First-principles data

Formula; Symmetry; Case; Method; Result
Bi3CuZr5; P63/mcm, hexagonal; -; r²SCAN; "per-axis rms displacement of Zr atoms from equilibrium at 298 K 0.076 angstrom; per-axis rms displacement of Cu atoms from equilibrium at 298 K 0.093 angstrom; per-axis rms displacement of Bi atoms from equilibrium at 298 K 0.074 angstrom"
In4SbSe3; I4/mmm, tetragonal; -; r²SCAN+rVV10; "real permittivity ε′ at 633 nm 4.0; ε2 at 633 nm 10"
Cd2Pb3S5; R-3m, rhombohedral; -; HSE06; mean atomic volume 24 Å3/atom
Zn6BeS4Te3; Cm, monoclinic; neutral Be self-interstitial, simulation box of 28 atoms; HSE06; "calculated largest Eg near the Fermi energy 1.563 eV; calculated energy gap between occupied and unoccupied states 1.563 eV"
Rb2ZnSnSe4; I-42m; window: 150 450; HSE06; "position of the strongest Raman peak between 150 and 450 cm⁻¹ (HSE06) 199 cm^-1; HSE06 Raman efficiency of the most intense line between 150 and 450 cm⁻¹ 1709.3 10⁻⁹ per cm and steradian; HSE06 differential Raman cross section per unit volume summed over all non-LO lines between 150 and 450 cm⁻¹ 2565.9 10⁻⁹ per cm and steradian; area of the most intense Raman band in the 150–450 cm⁻¹ range as a percentage of the full-spectrum area (HSE06) 50 %; highest Γ-point phonon frequency without LO–TO splitting (HSE06) 255 cm^-1"
chalcopyrite MgSiAs2; I-42d, tetragonal; -; r²SCAN; average longitudinal optical (LO) phonon energy 44 meV
ReKRbH9; Pnma, orthorhombic; -; r²SCAN; "rubidium 4p occupation number per atom 6.0; occupied Rb 4p band centre relative to the VBM -8.50 eV; potassium 3p occupation number per atom 6.0; occupied K 3p band centre relative to the VBM -11.67 eV; rhenium 5d occupation number per atom 6.1; occupied Re 5d band centre relative to the VBM -1.12 eV"
BiS2; C2/m, monoclinic; scheme: MBD-FI, parts: layers; HSE06+MBD-FI (on r²SCAN+D4's structures); E_exf (HSE06+MBD-FI) 20.3 meV/Å^2
ZnPtMg; P-62m, hexagonal; -; r²SCAN; "imaginary part of the dielectric constant due to interband transitions at 3 eV 9.5; imaginary part of the dielectric constant due to interband transitions at 5 eV 4.9"
La6Pt5Cu; P-1; -; r²SCAN; "copper 3d occupation number per atom 9.7; centroid of the occupied Cu 3d PDOS (EF = 0) -2.78 eV"
ZrPbO4; I41md, tetragonal; electrons as charge carriers; HSE06+SOC; "thermopower S with 1e+18 carriers/cm³ at 300 K -341 μV/K; thermopower S with 1e+19 carriers/cm³ at 300 K -158 μV/K; thermopower S with 1e+20 carriers/cm³ at 300 K -44 μV/K"
FePdNi6; P4/mmm; -; LDA; net magnetic moment μ 0.8 μB/atom